| crystal | space group | system | theory | remark | result |
|---|---|---|---|---|---|
| O4TaV | C2/m | at 300 kelvin | r2SCAN+U | - | lattice thermal conductivity (a) 13 W/(m K); lattice thermal conductivity (b) 20 W/(m K); lattice thermal conductivity (c) 10 W/(m K) |
| CaAs | P-62m | at 600 K | r2SCAN+rVV10 | - | lattice thermal conductivity (a) 2.8 W/(m K); lattice thermal conductivity (b) 2.8 W/(m K); lattice thermal conductivity (c) 2.7 W/(m K) |
| Mg14MnO16Zn | Pmmm | at 300 kelvin | r2SCAN+U | - | lattice thermal conductivity 24 W/(m K); isotopically pure lattice thermal conductivity 25 W/(m K); lattice thermal conductivity in 100 nm grains 10 W/(m K); lattice thermal diffusivity 7.3 mm²/s; isochoric heat capacity 3.31 MJ/(m³ K); heat capacity weighted anharmonic linewidth percent of frequency 1.0 |
| MoN3Y | Cmcm | at 300 kelvin | r2SCAN | - | lattice thermal conductivity 14 W/(m K); isotopically pure lattice thermal conductivity 14 W/(m K); lattice thermal conductivity in 100 nm grains 8.5 W/(m K); lattice thermal diffusivity 6.2 mm²/s; isochoric heat capacity 2.26 MJ/(m³ K); heat capacity weighted anharmonic linewidth percent of frequency 1.4 |
| GeIn2Se | I-42d | at 600 kelvin | r2SCAN+rVV10 | - | lattice thermal conductivity (a) 2.8 W/(m K); lattice thermal conductivity (b) 2.8 W/(m K); lattice thermal conductivity (c) 2.7 W/(m K) |
| N2NbO2Ta | C2/m | at 300 kelvin | r2SCAN | - | lattice thermal conductivity 8.1 W/(m K); isotopically pure lattice thermal conductivity 8.1 W/(m K); lattice thermal conductivity in 100 nm grains 5.2 W/(m K); lattice thermal diffusivity 3.6 mm²/s; isochoric heat capacity 2.28 MJ/(m³ K); heat capacity weighted anharmonic linewidth percent of frequency 2.2 |
| AlBaGaSe4 | P4/nbm | at 300 kelvin | r2SCAN+rVV10 | - | lattice thermal conductivity (a) 1.8 W/(m K); lattice thermal conductivity (b) 1.8 W/(m K); lattice thermal conductivity (c) 4.7 W/(m K) |
| BeCdSe2 | Cm | at 300 kelvin | r2SCAN | - | lattice thermal conductivity (a) 5.6 W/(m K); lattice thermal conductivity (b) 7.8 W/(m K); lattice thermal conductivity (c) 6.5 W/(m K) |
| BiGeKS4 | P21/c | at 300 kelvin | r2SCAN+rVV10 | - | lattice thermal conductivity 0.51 W/(m K); isotopically pure lattice thermal conductivity 0.51 W/(m K); lattice thermal conductivity in 100 nm grains 0.46 W/(m K); lattice thermal diffusivity 0.35 mm²/s; isochoric heat capacity 1.47 MJ/(m³ K); heat capacity weighted anharmonic linewidth percent of frequency 7.4 |
| CrMg2S8Sc3 | R-3m | at 300 kelvin | r2SCAN | - | lattice thermal conductivity (a) 12 W/(m K); lattice thermal conductivity (b) 12 W/(m K); lattice thermal conductivity (c) 12 W/(m K) |
| MoAl3 | C2/m | at 300 K | r2SCAN | metallic, and in good metals electrons carry most of the heat; the lattice part leaves out scattering by electrons, so may be too high | lattice thermal conductivity (a) 11 W/(m K); lattice thermal conductivity (b) 14 W/(m K); lattice thermal conductivity (c) 11 W/(m K) |
| Sr2InGaO5 | Cmc21 | at 300 K | r2SCAN | - | lattice thermal conductivity 4.8 W/(m K); isotopically pure lattice thermal conductivity 4.9 W/(m K); lattice thermal conductivity in 100 nm grains 3.5 W/(m K); lattice thermal diffusivity 1.9 mm²/s; isochoric heat capacity 2.50 MJ/(m³ K); heat capacity weighted anharmonic linewidth percent of frequency 2.1 |